DFT results

| Crystal | Space group | Functional | Electronic specific heat coefficient [mJ/(mol K²)] |
|---|---|---|---|
| Hf2V3Ag | R-3m | PBEsol+DMFT | 20.286 |
| Ti4GeC2Sb | P-6m2 | PBEsol+DMFT | 11.016 |